Simulation summary

formula	space group	functional	cell volume (hexagonal axes, Z = 3) [Å³]	volume per atom [Å³]
BaPd12Ge6	R-3m	DFT-r2SCAN	991.8	17.40